DFT results

YB2C2 (P4/mbm) by r²SCAN -> PDOS(EF) of yttrium 4d orbitals per eV per atom of Y 0.53, PDOS(EF) of boron 2p orbitals per eV per atom of B 0.098, PDOS(EF) of carbon 2p orbitals per eV per atom of C 0.065
iridarsenite (IrAs2) (P2_1/c), (100) face, terminated by As over Ir by r²SCAN -> computed band gap at the surface 0.34 eV
Li5NBr2 (Immm), neutral N-on-Br antisite, 40-atom cell, from the pure elements by HSE06 (remark: doubtful: it includes the strain energy of another functional's geometry) -> energy of formation 6.37 eV
alpha-BaZn2P2 by r²SCAN -> elastic stiffness constant C11 103 GPa, elastic stiffness constant C12 38.5 GPa, elastic stiffness constant C13 43.2 GPa, elastic stiffness constant C22 133 GPa, elastic stiffness constant C23 39.0 GPa, elastic stiffness constant C33 134 GPa
ordered Mg0.5Cd0.5S (Cm) by PET-OMat-S (machine-learned potential) -> volume 24.6 Å3/atom
Mg3MnCo8 (R3m) by r²SCAN -> main component Vzz of the EFG tensor at Mn -0.45 ×10²¹ V/m², ηQ(Mn) 0.00, Mn quadrupolar coupling constant CQ (absolute value) 3.56 MHz, highest NQR transition frequency for Mn 1.07 MHz
SrGeO2S (Cmcm) by r²SCAN -> convex hull distance ΔE_hull 82 meV/atom, cohesive energy per atom 4.90 eV per atom, ρ 4.16 g/cm3
LaMg3As3 (P63/mmc), electrons by r²SCAN + spin-orbit coupling (remark: The undoped crystal's own electrons and holes change the coefficient by 10 μV/K or more up to 10¹⁸ per cm³ at 900 K, and the second set's often at heavier doping and lower temperature too. Those values hang on the gap, and on giving electrons and holes the same relaxation time. r2SCAN usually makes a gap too narrow. HSE06 gives these bands a gap of 1.20 eV) -> Seebeck coefficient α for a doping density of 1e+18/cm³ at 300 K -538 μV/K, Seebeck coefficient α for a doping density of 1e+19/cm³ at 300 K -341 μV/K, Seebeck coefficient α for a doping density of 1e+20/cm³ at 300 K -161 μV/K, Seebeck coefficient α for a doping density of 1e+21/cm³ at 300 K -43 μV/K
amorphous O-La-Hf (18.2 at.% La and 18.2 at.% Hf, balance O), Ag interstitial defect (Ag_i) by HSE06 (remark: this method missed its lab check; a learned potential made the glass; often inside a band) -> σ of the vertical level E − EV over sites, q = +2 → +3 0.08 eV, σ of the vertical level E − EV over sites, q = +1 → +2 0.17 eV
TiSiTe3 (R-3) by r²SCAN + spin-orbit coupling -> magnetic anisotropy energy density 0.061 MJ/m³, anisotropy energy E_ani 0.054 meV per magnetic atom
Heusler LiAg2Sn by r²SCAN -> CIELAB lightness L* 67, colour parameter a* -9, b* -17, CIELAB chroma 19
Y2Pt3Cu (P6_3/mmc) by r²SCAN -> bare conduction-electron plasma energy Ep 3.23 eV, lowest principal unscreened plasma frequency 2.75 eV, energy of the lowest-lying plasmon 13.28 eV, opaque-surface solar absorptance α_sol 41 %, daylight transmission at 10 nm thickness 16 %, hyperbolic spectral bandwidth Δ(ħω) 0.00 eV
BaTe5 (Cmmm) by r²SCAN+rVV10 -> spectral reflectance R(λ) at 450 nm 62 %, spectral reflectance R(λ) at 550 nm 65 %, spectral reflectance R(λ) at 633 nm 67 %, spectral reflectance R(λ) at 650 nm 67 %
B2 YIn(211) slab by r²SCAN -> work function 3.28 eV
Pb3MgS4 (P4/mmm) by HSE06 -> unit cell dimension a 4.136 Å, unit-cell edge length c 11.58 Å, ρ 6.490 g/cm3, average nearest-neighbor distance 2.728 Å, shortest Mg nearest-neighbour distance 2.574 Å, first-shell Mg bond distance (max.) 2.925 Å
Au5Cu3Sn8 (P-3m1) by HSE06 -> near-Fermi-level density of states (DOS, window half-width ≈ 0.4 eV) 0.300 states/eV per atom
vertical PtSSe/ZrSeS heterostructure of monolayers by r²SCAN+rVV10 with HSE06 band edges (remark: this method failed a lab check: barrier for holes) -> valence-band edge of ZrSeS above that of PtSSe -0.193 eV
Cd2SnSe2S2 (Fmm2) by PET-OMat-S (machine-learned potential) -> S-wave velocity of the polycrystalline material 1.697 km s⁻¹, θD from the mean sound velocity 182.1 K
trigonal K2SiH6(11-20) slab, 10.6 Å thin film by MS1 -> valence band maximum below the vacuum level 4.06 eV
In2Si2O7 (C2/m), +1.6% uniaxial strain along [001] by HSE06 -> computed energy gap 4.74 eV
Zn2Ge3O8 (P4332) by r²SCAN -> convex hull distance ΔE_hull 5 meV/atom, cohesive energy per atom 4.65 eV per atom, ρ 5.71 g/cm3; vs lab value: density 5.72 g/cm³ (ordered spinel, X-ray density)
SrLaCoO4 (I4mm), at T = 300 K by r²SCAN+U -> κL 7.3 W/(m·K), lattice thermal conductivity κl in the absence of isotopic disorder 7.3 W/(m·K), lattice thermal conductivity of a polycrystal with 100 nm grains 4.8 W/(m·K), lattice thermal diffusivity (D_lat) 2.8 mm²/s, isochoric heat capacity per unit volume 2.66 MJ/(m³ K), specific-heat-weighted anharmonic phonon linewidth in percent of frequency 2.3
Mg8NiPd5Cu2 (P2/m) by r²SCAN -> formation energy -0.47 eV per atom
hexagonal Mn5Si3 by r²SCAN + spin-orbit coupling -> magnetic anisotropy energy density 0.46 MJ/m³, anisotropy energy E_ani 0.058 meV per magnetic atom, anisotropy field Ba 0.71 T, magnetic hardness parameter √(K/(μ₀M_s²)) 0.47, theoretical maximum energy product 511 kJ/m³, spin magnetisation 1.61 T